Simulation summary

With MACE-MPA-0 (machine-learned potential), we obtain for RuCo3Ni3Zn [Fmm2, orthorhombic] a conventional cell volume (64 atoms) of 748.6 Å³.
With hybrid DFT (HSE06), we obtain for Sc4AlIn3O12 [P-1] a unit cell volume of 224.8 Å³, a number of formula units Z of 1 and a volume per atom of 11.24 Å³.
With DFT (r2SCAN), we obtain for CuNb2O6 [P-1, triclinic] (remark: not the ground state) a unit-cell volume of 111.6 Å³ and a number of formula units Z of 1.
With DFT-PBEsol, we obtain for MgPbP2 [I-42d, tetragonal] a unit cell volume of 419.5 Å³ and a number of formula units Z of 4.
With BEEF-vdW, we obtain for LiInS2 [Pna21, orthorhombic] a unit cell volume of 376.3 Å³, a number of formula units Z of 4 and a volume per atom of 23.52 Å³.
Calculations on TaCoP [Pnma] with DFT (r2SCAN) yield a unit cell volume (Z = 4) of 150.2 Å³.
With DFT (LDA), we obtain for TiGeO4 [I-4m2, tetragonal] a cell volume V (12 atoms) of 131.4 Å³ and a volume per atom of 10.95 Å³.
Calculations on YZn10Ga2 [Fmmm] with DFT (r2SCAN) yield a volume of the conventional unit cell (Z = 4) of 809.1 Å³ and a volume per atom of 15.56 Å³.
Calculations on Li2Nb2N3F3 [C2, monoclinic] with DFT (r2SCAN) yield a cell volume V (20 atoms) of 233.7 Å³ and a volume per atom of 11.69 Å³.
With PET-OMat-S (machine-learned potential), we obtain for Co3NiSi8 [C2/m, monoclinic] a unit cell volume of 308.4 Å³, a number of atoms in the cell of 24 and a volume per atom of 12.85 Å³.
With DFT-PBE, we obtain for Ga6AlAs3Sb4 [R3m] a unit cell volume (hexagonal axes) of 1151 Å³ and a number of formula units Z of 3.
With optB88-vdW, we obtain for Ti3CN2 [C2/m] a cell volume V (Z = 4) of 234.0 Å³ and a volume per atom of 9.751 Å³.
Calculations on TcBr3 [Pmmn, orthorhombic] with r²SCAN+rVV10 yield a volume of the conventional unit cell (Z = 4) of 436.6 Å³ and a volume per atom of 27.29 Å³.
Calculations on HfZrTiN3 [C2/c, monoclinic] with MACE-MPA-0 (machine-learned potential) yield a conventional cell volume (24 atoms) of 270.4 Å³.
With DFT-PBEsol, we obtain for BaAgCuSb2 [P4/nmm] a cell volume of 241.7 Å³ and a number of atoms in the cell of 10.
Calculations on Ru4NiAl5 [C2/m] with N12 yield a unit cell volume of 256.7 Å³, a number of atoms in the cell of 20 and a volume per atom of 12.83 Å³.
With r²SCANh, we obtain for Li2TiMoO6 [R3, rhombohedral] a unit cell volume (hexagonal axes) of 311.4 Å³ and a number of atoms in the cell of 30.
With r²SCAN+D3(BJ)-ATM, we obtain for V4AuC2S [P-6m2, hexagonal] a cell volume (8 atoms) of 93.61 Å³.
With optB86b-vdW, we obtain for Na2O2 [P-62m, hexagonal] a volume of the unit cell (Z = 3) of 149.0 Å³ and a volume per atom of 12.42 Å³.
Calculations on TaV3H4 [C2/m, monoclinic] with DFT (r2SCAN) yield a unit cell volume of 135.5 Å³ and a number of atoms in the cell of 16.
Calculations on Hf4C2TeS [P-6m2, hexagonal] with DFT (r2SCAN) yield a volume of the conventional unit cell of 129.4 Å³ and a number of formula units Z of 1.
Calculations on tetragonal CsAuCl3 perovskite [I4/mmm, tetragonal] with DFT-PBEsol yield a unit cell volume of 581.6 Å³ and a number of atoms in the cell of 20.
With DFT (r2SCAN), we obtain for NaTl-type LiIn a volume of the conventional unit cell of 315.6 Å³ and a number of atoms in the cell of 16.
Calculations on ZnBi2TiO6 [Amm2, orthorhombic] with SevenNet-0 (machine-learned potential) yield a volume of the unit cell (Z = 2) of 304.8 Å³.
Calculations on La8SnSb5 [I-4, tetragonal] with r²SCAN+rVV10 yield a volume of the unit cell (Z = 2) of 910.8 Å³.
With DFT-PBEsol, we obtain for stannite Cu2MnSnSe4 [I-42m, tetragonal] a unit cell volume (Z = 2) of 365.6 Å³.
With r²SCAN+rVV10, we obtain for LaCuTe2 [Pnma, orthorhombic] a cell volume of 500.3 Å³, a number of formula units Z of 4 and a volume per atom of 31.27 Å³.
With DFT (r2SCAN), we obtain for BaSrBiTaO6 [Cm, monoclinic] a unit cell volume (Z = 2) of 305.7 Å³.
With DFT (r2SCAN), we obtain for Ti3VO4 [Pm-3n, cubic] a cell volume V of 518.9 Å³, a number of atoms in the cell of 48 and a volume per atom of 10.81 Å³.
With r²SCAN+U, we obtain for Cu13Mg6Co3RhSb3O26 [R3, rhombohedral] a unit cell volume (hexagonal axes) of 1767 Å³, a number of formula units Z of 3 and a volume per atom of 11.33 Å³.
With DFT (r2SCAN), we obtain for Li7Ag2 [P-31m, trigonal] a cell volume V (Z = 1) of 158.8 Å³.
Calculations on BaZn2GeAl [I4mm, tetragonal] with DFT-PBEsol yield a volume of the unit cell of 212.6 Å³, a number of atoms in the cell of 10 and a volume per atom of 21.26 Å³.